Simulation summary

AgI2Li (space group Pna21) by r2SCAN+rVV10 → volume of the conventional unit cell 530.7 Å³, number of atoms in the cell 16, volume per atom 33.17 Å³
BaAuSn3 (space group I4mm) by PET-MAD-S 1.6 (machine-learned potential) → volume of the conventional unit cell (Z = 2) 286.6 Å³, volume per atom 28.66 Å³
CrGaO6V2 (space group R3) by r2SCAN+U → volume of the conventional unit cell (hexagonal axes, 30 atoms) 298.5 Å³
AlMn5Zr (space group Pnma) by r2SCAN → volume of the conventional unit cell 419.2 Å³, number of formula units Z 4